Calculated properties

crystal; symmetry; theory; remark; result
tetragonal bismuth oxychloride; P4/nmm; PBE+D3(BJ); -; "volume of the unit cell 111.7 Å³; number of atoms in the cell 6"
CaPbF4; P4/mmm; PET-MAD-S 1.6+D3(BJ) (machine-learned potential); -; volume of the unit cell (Z = 1) 91.61 Å³
Au7Ag6; R-3m; r2SCAN meta-GGA; -; "volume of the unit cell (hexagonal axes) 725.0 Å³; number of atoms in the cell 39; volume per atom 18.59 Å³"
rock-salt lanthanum monoselenide; Fm-3m; DFT-LDA; -; "volume of the unit cell 213.7 Å³; number of formula units Z 4"
WNbO5; Amm2; CHGNet 0.3.0 (machine-learned potential); -; "volume of the unit cell 200.2 Å³; number of atoms in the cell 14"
Ga2Rh2Sr; P4/nmm; MACE-MPA-0 (machine-learned potential); -; "volume of the unit cell 195.7 Å³; number of atoms in the cell 10"
NbTaC2; P4/mmm; DFT (PBEsol); -; "volume of the unit cell 43.94 Å³; number of formula units Z 1"
SnHgAs2; I-42d; PET-OMat-S (machine-learned potential); -; "volume of the unit cell 477.8 Å³; number of atoms in the cell 16"
AlOsCo4; C2/m; r2SCAN meta-GGA; -; "volume of the unit cell 143.8 Å³; number of atoms in the cell 12"
Ba6PdAg5; Cmmm; r2SCAN meta-GGA; -; "volume of the unit cell 790.1 Å³; number of atoms in the cell 24"
iron palladium; Pm-3m; SevenNet-0 (machine-learned potential); not the ground state; volume of the unit cell (2 atoms) 28.49 Å³
Zn2CdMgO4; Pm; DFT (PBEsol); -; volume of the unit cell (8 atoms) 102.9 Å³
Li3Si; Pm-3m; DFT (PBEsol); -; volume of the unit cell (4 atoms) 59.83 Å³
W4TiHf; F-43m; DFT (PBE); -; "volume of the unit cell 430.4 Å³; number of formula units Z 4"
VIrSr2O6; I4/m; PET-OMAD-S+D3(BJ) (machine-learned potential); -; volume of the unit cell (Z = 2) 226.2 Å³
Ca2NH; R-3m; r2SCAN meta-GGA; -; volume of the unit cell (hexagonal axes, Z = 3) 191.5 Å³